DFT-r2SCAN gives La3PtAg (space group P-1) a cell volume V (10 atoms) of 293.1 Å³.
DFT-PBE gives Ca3AsN (space group Pm-3m) a cell volume V of 108.0 Å³, a number of formula units Z of 1 and a volume per atom of 21.61 Å³.